First-principles data

Compound, Space group, Method, Remark, Result
FePt2Ni, P4/mmm, EAM (force field), -, unit cell volume (4 atoms) 50.90 Å³
CaY3Se4, Cmmm, r²SCAN+rVV10, -, cell volume (16 atoms) 383.4 Å³
RhPt2Zn, P4/mmm, DFT-LDA, -, unit cell volume 55.37 Å³; number of formula units Z 1
SrMgBiH, P4/nmm, SevenNet-l3i5 (machine-learned potential), -, unit cell volume 200.6 Å³; number of formula units Z 2
MnSnAs2O8, C2/m, DFT (PBE), -, volume of the unit cell 325.8 Å³; number of atoms in the cell 24; volume per atom 13.57 Å³
InGaNSb, P3m1, DFT (PBEsol), -, conventional cell volume (4 atoms) 85.67 Å³
Sb2S2Te, I4/mmm, SevenNet-l3i5 (machine-learned potential), -, volume of the unit cell (Z = 2) 252.1 Å³
delafossite AgCrO2, -, r²SCAN+U+rVV10, -, "volume of the unit cell (hexagonal axes, 12 atoms) 141.8 Å³"
Pb2TiSnO6, P4mm, DFT (PBEsol), -, volume of the conventional unit cell (Z = 1) 130.3 Å³
La16Ni7VO24F16, P1, r²SCAN+U, -, volume of the conventional unit cell (Z = 1) 867.2 Å³
ScBiSb2S3Te3, Pm, rev-vdW-DF2, -, cell volume 286.2 Å³; number of atoms in the cell 10
Zn2HgS3, Cmc21, PET-OMat-S (machine-learned potential), -, conventional cell volume 532.7 Å³; number of atoms in the cell 24
CsKNiCl5, Imm2, hybrid DFT (HSE06), -, unit cell volume 509.4 Å³; number of formula units Z 2
Mo3TaS8, P-6m2, GFN1-xTB (tight binding), doubtful: it relaxed to a cell whose proportions differ from the given one's by over 8%, conventional cell volume 211.8 Å³; number of formula units Z 1; volume per atom 17.65 Å³
YAu2, I4/mmm, DFT (PBEsol), -, conventional cell volume 121.2 Å³; number of formula units Z 2; volume per atom 20.20 Å³
LaHfN2, R-3m, hybrid DFT (HSE06), -, unit cell volume (hexagonal axes) 170.7 Å³; number of formula units Z 3; volume per atom 14.23 Å³
K2VSbS5, Pnma, r²SCAN+rVV10, -, unit-cell volume 978.5 Å³; number of atoms in the cell 36
RbLu2ScO5, R3m, r²SCAN+rVV10, -, unit-cell volume (hexagonal axes) 376.6 Å³; number of formula units Z 3; volume per atom 13.95 Å³
Ti2GaP, Cmcm, DFT (r2SCAN), -, volume of the unit cell 255.4 Å³; number of formula units Z 4
SrMg5O6, C2/m, DFT (r2SCAN), -, cell volume V 257.0 Å³; number of atoms in the cell 24; volume per atom 10.71 Å³
BaPtSn3, I4mm, DFT (r2SCAN), -, volume of the unit cell 271.3 Å³; number of atoms in the cell 10
Tb2CuAl, P4/mmm, DFT (r2SCAN), -, cell volume (Z = 1) 88.80 Å³
HfNi6Al, P-6m2, rev-vdW-DF2, -, volume of the conventional unit cell (8 atoms) 95.88 Å³
Li3CdSc8Ni4, I4/mmm, DFT (PBEsol), -, unit cell volume 581.4 Å³; number of formula units Z 2
Na2CdI4, Cmmm, DFT (r2SCAN), -, unit-cell volume (Z = 2) 517.6 Å³; volume per atom 36.97 Å³
Pb3C, Cmme, HISS, -, unit cell volume 409.7 Å³; number of formula units Z 4
C3S2, Cmce, rev-vdW-DF2, -, cell volume V (20 atoms) 410.6 Å³
NiAgSn2, P-3m1, DFT (r2SCAN), -, conventional cell volume 79.28 Å³; number of atoms in the cell 4; volume per atom 19.82 Å³
Mg2ZrSiO6, R3, SevenNet-0+D3(BJ) (machine-learned potential), -, "unit cell volume (hexagonal axes, Z = 3) 301.9 Å³; volume per atom 10.06 Å³"
Ag3Co3TiO8, P2/m, r²SCAN+U+rVV10, -, volume of the unit cell 330.3 Å³; number of formula units Z 2; volume per atom 11.01 Å³
GeAs2S2Te2, Imm2, DFT (PBE), -, cell volume (14 atoms) 359.2 Å³
NaCuMnS2, P3m1, DFT (r2SCAN), -, unit cell volume (5 atoms) 91.20 Å³